DFT results

Al3CoHf2Ir2Zr in Amm2, No. 38 | r²SCAN | magnitude of the spin contribution to the cobalt magnetic moment in the presence of SOC: 0.90 μB | net μ_spin (SOC): 0.79 μB per formula unit
F4MnSn in C2/c, No. 15 | r2SCAN+U | magnitude of the spin contribution to the manganese magnetic moment in the presence of SOC: 4.20 μB
AuPu2Tc in P4/mmm, No. 123 | r²SCAN | magnitude of the spin contribution to the plutonium magnetic moment in the presence of SOC: 4.73 μB | magnitude of the spin contribution to the technetium magnetic moment in the presence of SOC: 1.21 μB | net μ_spin (SOC): 9.57 μB per formula unit
TlFeBr2F in P4/mmm | r2SCAN+U | magnitude of the spin contribution to the iron magnetic moment in the presence of SOC: 3.36 μB
BrNpSe in Pmmn, No. 59 | r2SCAN+rVV10 | magnitude of the spin contribution to the neptunium magnetic moment in the presence of SOC: 3.60 μB
CoF6Pu in R-3, No. 148 | r2SCAN+U | magnitude of the spin contribution to the cobalt magnetic moment in the presence of SOC: 2.65 μB | magnitude of the spin contribution to the plutonium magnetic moment in the presence of SOC: 3.34 μB | net μ_spin (SOC): 0.84 μB per formula unit
Ca3PuTe4 in P4/mmm, No. 123 | r2SCAN+rVV10 | magnitude of the spin contribution to the plutonium magnetic moment in the presence of SOC: 5.21 μB
Ba2MnPt3Sb4 in P-4m2, No. 115 | r2SCAN+rVV10 | magnitude of the spin contribution to the manganese magnetic moment in the presence of SOC: 4.14 μB | net μ_spin (SOC): 4.31 μB per formula unit
CuLaO6OsSr in P1, No. 1 | r²SCAN | magnitude of the spin contribution to the copper magnetic moment in the presence of SOC: 0.61 μB | magnitude of the spin contribution to the osmium magnetic moment in the presence of SOC: 1.21 μB
CoPt3 in Pmm2 | r²SCAN | magnitude of the spin contribution to the cobalt magnetic moment in the presence of SOC: 2.30 μB | magnitude of the spin contribution to the platinum magnetic moment in the presence of SOC: 0.31 μB | net μ_spin (SOC): 3.13 μB per formula unit
IrO6Ra3 in C2/m, No. 12 | r²SCAN | magnitude of the spin contribution to the iridium magnetic moment in the presence of SOC: 1.13 μB | magnitude of the spin contribution to the oxygen magnetic moment in the presence of SOC: 0.15 μB
Fe6IrRh in P4/mmm, No. 123 | r²SCAN | magnitude of the spin contribution to the rhodium magnetic moment in the presence of SOC: 1.04 μB | magnitude of the spin contribution to the iridium magnetic moment in the presence of SOC: 0.82 μB | net μ_spin (SOC): 19.07 μB per formula unit
FeO6RhTl2 in R3, No. 146 | r2SCAN+U | magnitude of the spin contribution to the iron magnetic moment in the presence of SOC: 3.95 μB
PuZn2P2 in P-3m1 | r²SCAN | magnitude of the spin contribution to the plutonium magnetic moment in the presence of SOC: 4.88 μB | net μ_spin (SOC): 5.76 μB per formula unit
AmFeNaO6W in P21, No. 4 | r2SCAN+U | magnitude of the spin contribution to the iron magnetic moment in the presence of SOC: 3.43 μB | magnitude of the spin contribution to the americium magnetic moment in the presence of SOC: 5.23 μB | net μ_spin (SOC): 1.84 μB per formula unit
BaEuMgSb2 in Cmc21, No. 36 | r2SCAN+rVV10 | magnitude of the spin contribution to the europium magnetic moment in the presence of SOC: 6.84 μB | net μ_spin (SOC): 6.96 μB per formula unit
Tl2CaMnCl6 in R-3 | r2SCAN+U+rVV10 | magnitude of the spin contribution to the manganese magnetic moment in the presence of SOC: 4.48 μB
BiNi2Pd9 in P4/mmm, No. 123 | r²SCAN | magnitude of the spin contribution to the nickel magnetic moment in the presence of SOC: 1.19 μB | net μ_spin (SOC): 3.95 μB per formula unit
N2PUZr in P3m1, No. 156 | r²SCAN | magnitude of the spin contribution to the uranium magnetic moment in the presence of SOC: 0.75 μB
CeCl8NaSn2 in P-1, No. 2 | r2SCAN+U | magnitude of the spin contribution to the cerium magnetic moment in the presence of SOC: 0.98 μB | net μ_spin (SOC): 0.99 μB per formula unit
I4MnRb2 in P21/m, No. 11 | r2SCAN+U+rVV10 | magnitude of the spin contribution to the manganese magnetic moment in the presence of SOC: 4.49 μB
Np2BrCl5 in Pm | r2SCAN+rVV10 | magnitude of the spin contribution to the neptunium magnetic moment in the presence of SOC: 3.62 μB
Cl6InKPa in P-31c, No. 163 | r2SCAN+rVV10 | magnitude of the spin contribution to the protactinium magnetic moment in the presence of SOC: 0.86 μB | net μ_spin (SOC): 0.93 μB per formula unit
IrRh3Sr2 in R-3m, No. 166 | r²SCAN | magnitude of the spin contribution to the rhodium magnetic moment in the presence of SOC: 0.12 μB | magnitude of the spin contribution to the iridium magnetic moment in the presence of SOC: 0.24 μB | net μ_spin (SOC): 0.56 μB per formula unit
AcGeMnO5 in C2/c, No. 15 | r2SCAN+U | magnitude of the spin contribution to the manganese magnetic moment in the presence of SOC: 3.23 μB
La2RhIr3P4 in P-4m2 | r²SCAN | magnitude of the spin contribution to the rhodium magnetic moment in the presence of SOC: 0.11 μB | net μ_spin (SOC): 0.19 μB per formula unit
CoSb2Sc3 in Pnma, No. 62 | r²SCAN | magnitude of the spin contribution to the cobalt magnetic moment in the presence of SOC: 0.72 μB
CrF6Ra in C2/m, No. 12 | r2SCAN+U | magnitude of the spin contribution to the chromium magnetic moment in the presence of SOC: 1.62 μB | net μ_spin (SOC): 2.00 μB per formula unit
Sr2FeWO6 in P21/c | r2SCAN+U | magnitude of the spin contribution to the iron magnetic moment in the presence of SOC: 3.45 μB
Mn2PaO6 in I4/mmm | r2SCAN+U | magnitude of the spin contribution to the manganese magnetic moment in the presence of SOC: 2.98 μB
InIrLaO6 in P-31c, No. 163 | r²SCAN | magnitude of the spin contribution to the iridium magnetic moment in the presence of SOC: 1.07 μB | magnitude of the spin contribution to the oxygen magnetic moment in the presence of SOC: 0.15 μB
NpP2S7 in Fddd, No. 70 | r2SCAN+rVV10 | magnitude of the spin contribution to the neptunium magnetic moment in the presence of SOC: 2.81 μB | net μ_spin (SOC): 2.87 μB per formula unit